Computed values

SOGGA gives a (10-10)-oriented Sr2CaAg3 surface [P-3m1, trigonal] (4.6 Å thick film) a near-Fermi-level density of states (DOS, window half-width ≈ 0.2 eV) of 0.600 states/eV per atom.
r2SCAN meta-GGA gives Y6Rh2C [P21/c, monoclinic] a theoretical E_g of 0.00 eV.
r2SCAN meta-GGA gives Y3AuC [Pnma] an electric field gradient V_zz at C of 0.42 ×10²¹ V/m² and an asymmetry parameter of the electric field gradient at C of 0.78.
r2SCAN+rVV10 gives trigonal HfS2 (0001)/tetragonal InPS4 (100) a work of separation W_sep of 0.15 J m⁻², a minimum distance across the interface d_min of 3.33 angstrom and an interface dipole barrier of 0.09 eV.
HSE06 hybrid DFT predicts that Ag on Mg's site in AgMgAsO4 [I-4] (remark: further charges may be stable) has an ε(0/−1) − E_v of 1.54 eV and an E_c − ε(0/−1) of 1.97 eV.
r2SCAN meta-GGA predicts that YOF [Pnma] (at 300 K) has a κ_lat of 8.1 W/m-K, an isotopically pure κ_ph of 8.1 W/m-K, a lattice thermal conductivity of a polycrystal with 100 nm grains of 6.0 W/m-K, a lattice contribution to the thermal diffusivity of 3.3 mm²/s, a ρc_v of 2.50 MJ/(m³ K) and an anharmonic phonon line width in % of frequency (heat-capacity-weighted average) of 2.2.
r2SCAN+rVV10 with HSE06 band edges gives Li on Zn's site in CdZn3Se4 [Amm2] (site 2a at 0 0 0.5, in the growth that favours it most) a formation energy ΔE_f with the Fermi level at the center of the bandgap of -0.08 eV.
HSE06+SOC predicts that In0.125Al0.625Ga0.25N/GaN on GaN(10−10) (remark: this method failed a lab check: barrier for holes) has a ΔE_v (In0.125Al0.625Ga0.25N relative to GaN) of -0.242 eV.
r2SCAN meta-GGA predicts that Ba2YZrO6 [C2/m, monoclinic] (+1.2% (001) biaxial strain) has a softest optical mode frequency at q = 0 (negative if unstable) of 20.58 1/cm.
rVV10 predicts that Ti substituting for Nb in PdNb2S6 [C2/m] (1 in 6) has a substitutional energy of -0.12 eV.
r2SCAN+U predicts that Li6FeCl8 [I4/mmm, tetragonal] has a compression modulus of 31 GPa.
HSE06 hybrid DFT predicts that F on O's site next to Si on Ga's site in InGaZnO4 [P2/m] (an ordered alloy) has a binding energy for Fermi level at the valence band maximum (positive if bound) of -0.31 eV, a binding energy for Fermi level in the middle of the gap (positive if bound) of -0.31 eV, a binding energy for Fermi level at the conduction band minimum (positive if bound) of -0.31 eV and a binding energy for neutral defects (positive if bound) of -0.31 eV.